Computed values

Within DFT-r2SCAN, the (100) face of A15 Cr<sub>3</sub>Si (top layer Cr<sub>2</sub>Si, then Cr) is found to have a WF of 4.8 eV. Experiment gives Cr3Si (phase not stated) a work function of 3.23 eV (1400 K, thermionic emission).

Within DFT-HSE06, AgF<sub>6</sub>FePb [#102] is found to have a theoretical energy gap of 3.7 eV.

Pd2AuF6 [C2/m] was studied in r²SCAN+rVV10, where its bulk modulus B equals 31 GPa.

Within PET-OMAD-S (machine-learned potential), wurtzite CdS [#186] (under uniaxial strain of -1% in the [11-20] direction) is found to have a ΔE vs. the undeformed cell of 0.357 meV/atom and a stress along the uniaxial loading direction (positive for tension) of -0.472 GPa.

GeO<sub>6</sub>SrTe [#149] was studied in DFT-r2SCAN, where its ion-clamped dielectric constant (r²SCAN) equals 3.22.

Within DFT-r2SCAN, Ga<sub>2</sub>GeO<sub>5</sub> [#63] is found to have an energy above the hull (EAH) of 56 meV/atom, a crystal binding energy relative to isolated atoms of 4.90 eV per atom and a density ρ of 5.67 g/cm^3. Experimentally, Ga2GeO5 (Pnnm) has a density of 4.98 g/cm³.

Within r²SCAN+rVV10, Ba<sub>2</sub>PRh [#38] is found to have an optical dielectric constant (real part, 633 nm) of 6.4 and an ε″(633 nm) of 13.

Li2Ba2US5 [C2/m] was studied in DFT-r2SCAN, where its energy above the hull (EAH) equals 0.0 meV/atom, its crystal binding energy relative to isolated atoms equals 4.79 eV per atom, its density ρ equals 4.63 g/cm^3 and its E<sub>form</sub> (SOC) equals -2.042 eV per atom.

Within DFT-r2SCAN, Ce2Pt4Si2P [Cm] is found to have a ħω_p of 2.14 eV, a Fermi velocity v<sub>F</sub> (rms) of 2.65 ×10⁵ m/s, a bulk resistivity × electron mean free path of 31.4 ×10⁻¹⁶ Ω m², a minimum plasma energy ħω_p of 0.92 eV, a largest intraband plasma frequency of 2.70 eV and a ρλ along the most favorable axis of 19.0 ×10⁻¹⁶ Ω m².

Within DFT-r2SCAN, Li<sub>2</sub>Np<sub>2</sub>S<sub>6</sub>V [#12] is found to have an energy above the hull (EAH) of 55 meV/atom, a crystal binding energy relative to isolated atoms of 4.79 eV per atom, a density ρ of 5.18 g/cm^3 and an E<sub>form</sub> (SOC) of -1.670 eV per atom.

Within DFT-r2SCAN, Y3Mg2In4 [C2/m] is found to have a mean interband ε″ (800–2500 nm) of 27.

cubic H<sub>2</sub>Pr was studied in DFT-r2SCAN, where its ε″ (interband, 0.5 eV) equals 0.00, its ε″ (interband, 0.75 eV) equals 0.00, its ε″ (interband, 1 eV) equals 0.00, its ε″ (interband, 1.25 eV) equals 0.00, its ε″ (interband, 1.5 eV) equals 0.00 and its ε″ (interband, 2 eV) equals 3.3.

Within DFT-r2SCAN, CaMg<sub>6</sub>Sr<sub>5</sub> [#71] (remark: metallic, and in good metals electrons carry most of the heat) is found to have a ratio of bulk to shear moduli (K/G) of 1.66, a longitudinal acoustic velocity of 4.01 km/s, a shear sound velocity of 2.32 km/s, an average elastic wave velocity v<sub>m</sub> of 2.58 km/s, a Debye temp. of 232 K and a κ<sub>ph</sub>,min of 0.44 W/(m K).

Within r²SCAN+U shifted to the HSE06 gap, HoCrTeO6 [P-31c] (remark: 4f levels left out) is found to have an energy at which direct absorption first reaches 1 per micrometre of 4.80 eV, a theoretical onset energy in excess of the band gap E<sub>g</sub> of 0.32 eV, an energy at which direct absorption first reaches 10 per micrometre of 4.98 eV, a direct absorption coefficient at 589 nm of 0.00 per μm and an ideal PCE at 0.5 μm absorber thickness (direct transitions only) of 0.0 %.

CmHAt<sub>2</sub> [#194] was studied in DFT-HSE06, where its theoretical energy gap equals 3.4 eV.

Within r²SCAN with HSE06 band edges, the aluminum self-interstitial in calcium titanate-type Al<sub>2</sub>MgO<sub>4</sub> (remark: further charges may be stable) is found to have a zero-phonon line (ZPL) for hole capture at q = +1 of 4.89 eV, a relaxation energy for hole capture in charge state +1 of 1.78 eV, a ⟨ħω⟩ (h⁺ capture, initial q = +1) of 77 meV, a HR factor S, lower limit (h⁺ capture, charge state +1) of 23.2, a classical barrier for nonradiative hole capture in charge state +1 of 1.36 eV and a luminescence peak if a centre of charge +1 captures a hole radiatively of 3.11 eV.

Sc2TiZn [P4/mmm] was studied in DFT-PBEsol, where its C<sub>13</sub> equals 67.79 GPa, its C<sub>33</sub> equals 110.1 GPa, its C<sub>44</sub> equals 64.98 GPa, its Poisson's ratio ν<sub>H</sub> in the Hill approximation equals 0.279, its aggregate compressional wave velocity V<sub>P</sub> equals 5.519 km/s and its polycrystalline shear wave velocity equals 3.057 km/s.

Within DFT-r2SCAN, rock-salt InN is found to have a theoretical largest eigenvalue gap in the neighborhood of the Fermi level of 0.419 eV and a theoretical energy separation between the highest filled and lowest empty states of 0.419 eV. When InN (phase not stated) is measured, the band gap is 0.7 eV (typical value).

Within r²SCAN+rVV10, AgCl<sub>6</sub>PuRb [#163] is found to have a saturation magnetisation μ_0M_s of 0.16 T.

Within DFT-r2SCAN, B<sub>5</sub>Ir<sub>3</sub>Ta<sub>2</sub> [#44] is found to have a B–B nearest-neighbor distance of 1.79 angstrom, a d<sub>NN</sub>(Ir–B) of 2.19 angstrom and a d<sub>NN</sub>(Ta–B) of 2.27 angstrom.

Within DFT-r2SCAN, CaSn<sub>2</sub>SrZn<sub>2</sub> [#164] is found to have an elastic shear modulus of 34.9 GPa, a Young's modulus of 83.1 GPa, a Poisson coefficient of 0.19, a density ρ of 5.17 g/cm^3, a bulk modulus under hydrostatic loading of 40.4 GPa and a universal elastic anisotropy (A<sub>U</sub>) of 0.78.

Mo<sub>14</sub>WZr [#65] was studied in DFT-r2SCAN, where its ε″ (interband, 0.5 eV) equals 44, its ε″ (interband, 0.75 eV) equals 30, its ε″ (interband, 1 eV) equals 28, its ε″ (interband, 1.25 eV) equals 31, its ε″ (interband, 1.5 eV) equals 32 and its ε″ (interband, 2 eV) equals 29.

Li3Sc2VO6 [P-1] was studied in r²SCAN+U, where its magnetic moment equals 0.0 μB per atom.

Within DFT-r2SCAN, CaNi<sub>2</sub>O<sub>6</sub>Pr [#11] is found to have a density ρ of 6.16 g/cm^3, a decomposition energy ΔE<sub>d</sub> (compound minus competing phases) of 34 meV/atom and a density of states at the Fermi energy of 0.16 per eV per atom.